Calculated properties

Formula & Space group & Case & Theory & Remark & Result \\
\hline
monoclinic tellurium pentoxide & P2_1 & missing oxygen atom (V_O), site 2a at 0.17 0.58 0.79 & r2SCAN with HSE06 band edges & further charges may be stable & ZPL of the conduction-band-to-defect transition (initial charge state +2) 1.71 eV; Franck–Condon relaxation energy on electron trapping by the +2 charge state 0.86 eV; mean phonon energy ħω for electron capture at q = +2 44 meV; classical electron capture barrier ΔE_b (initial charge +2) 0.21 eV; photoluminescence peak energy for radiative recombination of a conduction-band electron with the defect in charge state +2 0.85 eV; emission FWHM at 300 K for electron capture in charge state +2 0.55 eV \\
hexagonal dicalcium silicide & P6_3/mmc & - & r2SCAN & - & reflectivity at 450 nm 53 %; reflectivity at 550 nm 51 %; reflectivity at 633 nm 49 %; reflectivity at 650 nm 48 % \\